Computed values

[r2SCAN+rVV10] epsilon-InSe (P6̄m2), substitutional Ti on the In site (Ti(In)) (site 2 of 2), 1/16 substitution: cell spin magnetic moment = 1 Bohr magnetons, largest local magnetic moment (spin contribution) = 0.816 Bohr magnetons
[r2SCAN+rVV10] C₁₇H₁₄O₆ (P1̄): electron effective mass for density of states calculations = 7.8 m₀, effective DOS N_c (T = 300 K) = 5.4e+20 cm^-3, gap to the next-higher conduction band = 0.25 eV, effective mass of holes = 14 m₀, hole DOS effective mass = 9.5 m₀, VB effective density of states at 300 K = 7.4e+20 cm^-3
[r²SCAN] Zr₂VZnN (P4/mmm): enthalpy of formation = -0.90 eV atom⁻¹
[r²SCAN] Tb₂BiO₂ (I4/mmm): plasma frequency ω_p = 4.75 eV, root-mean-square Fermi velocity = 12.2 ×10⁵ m/s, λ × ρ_0 = 26.5 ×10⁻¹⁶ Ω m², minimum plasma energy ħω_p = 0.28 eV, largest principal value of ω_p = 5.82 eV, resistivity–mean free path product along the best axis = 17.7 ×10⁻¹⁶ Ω m²